First-principles data

We ran r2SCAN+rVV10 shifted to the HSE06 gap on tetragonal Ba2NpS6 (space group P42/nmc) and found that its refractive index in the long-wavelength limit is 2.44, its electronic contribution to the dielectric constant is 5.93, its optical constant n at 589 nm is 2.74, its birefringence in the long-wavelength limit is 0.136, its optical anisotropy Δn (589 nm) is 0.256 and its direct absorption onset at α = 1 μm⁻¹ is 2.28 eV. When Gd2V2O7 (space group Fd-3m) is calculated with r2SCAN+U shifted to the HSE06 gap, the refractive index in the long-wavelength limit is 2.33, the electronic contribution to the dielectric constant is 5.43, the optical constant n at 589 nm is 2.48, the direct absorption onset at α = 1 μm⁻¹ is 2.64 eV, the calculated E_onset − E_g is 0.68 eV and the direct absorption onset at α = 10 μm⁻¹ is 2.71 eV. We ran r2SCAN+rVV10 shifted to the HSE06 gap on orthorhombic As3In2K3 (space group Cmce) and found that its refractive index in the long-wavelength limit is 2.78, its electronic contribution to the dielectric constant is 7.71, its optical constant n at 589 nm is 3.32, its birefringence in the long-wavelength limit is 0.228, its optical anisotropy Δn (589 nm) is 0.540 and its direct absorption onset at α = 1 μm⁻¹ is 1.58 eV. When TmP5O14 (space group C2/c) is calculated with r2SCAN shifted to the HSE06 gap, the refractive index in the long-wavelength limit is 1.60, the electronic contribution to the dielectric constant is 2.56, the optical constant n at 589 nm is 1.61, the birefringence in the long-wavelength limit is 0.028, the optical anisotropy Δn (589 nm) is 0.029 and the Abbe's number is 82.